Computed values

Compound  Space group  Functional  G [GPa]  E-modulus [GPa]
monoclinic Rb4IrO4  C2/m, no. 12  r²SCAN  15  39